DFT results

With DD-RSH-CAM+SOC, we obtain for monoclinic Sr6Sb2AsBr3 in C2/m, no. 12 a calculated electronic band gap of 2.0 eV.